Calculated properties

Calculations on Rb9K28Cl37 [P-4m2] with r²SCAN yield a unit-cell volume of 2665 Å³ and a number of formula units Z of 1.